Ba2Ca2Cd2AsPBi2 in Cm by r²SCAN => volume 31.3 Å³/atom
Nb2TaAl in P4/mmm by WC => volume 17.2 Å³/atom
monoclinic AgTaO2F2 in P21/m, #11 by r²SCAN => volume 14.4 Å³/atom
YMgPt in P-62m by r²SCAN => volume 21.2 Å³/atom